compound  space group  functional  μ(m*_DOS/m0)^(3/2) for electrons [cm²/(V s)]  hole weighted mobility μw (mobility × DOS mass^(3/2)) [cm²/(V s)]  in-plane hole mobility (ab plane of a tetragonal, trigonal or hexagonal crystal) [cm²/(V s)]  electron mobility along the c axis of a tetragonal, trigonal or hexagonal crystal [cm²/(V s)]  ambipolar charge-carrier mobility (μ_amb) [cm²/(V s)]
MgZrN2  I41/amd, No. 141  PBEsol, with HSE06's band energies  120  150  160  140  232